rev-vdW-DF2 predicts that BaRhInSn (space group R3m) has a calculated electronic band gap of 0.0 eV.

DFT (r2SCAN) predicts that monoclinic Y₈Ni₂S (space group C2/m, No. 12) has a S quadrupolar coupling magnitude of 2.51 MHz and a maximum sulfur nuclear quadrupole resonance (NQR) frequency of 1.31 MHz.

r2SCAN+U shifted to the HSE06 gap predicts that orthorhombic Sr₉Cr₅O₁₈ (space group Cmc2₁, No. 36) has a calculated excess of the optical onset over the energy gap of 0.15 eV, a direct optical absorption onset E_onset at 10 μm⁻¹ of 2.92 eV, a linear absorption coefficient (direct transitions, 589 nm) of 0.00 per μm and an ideal PCE at 0.5 μm absorber thickness (direct transitions only) of 10.3 %.

DFT (PBEsol) predicts that tetragonal BaPb₃S₄ (space group P4/mmm, No. 123) has a calculated min. direct gap of 0.791 eV.